## Cs$_3$AsS$_4$ in Pnma, substitutional fluorine on the sulfur site, Wyckoff position 4c at (0.21, 0.25, 0.75)
r2SCAN+rVV10 with HSE06 band edges results
remark: further charges may be stable
(+/−) thermodynamic transition level above the valence band edge: 1.78 eV
(+/−) thermodynamic transition level below the conduction band edge: 1.70 eV